MgVO<sub>3</sub> in Pnma was studied in r²SCAN+U, where its surface oxygen vacancy formation energy equals 3.91 eV.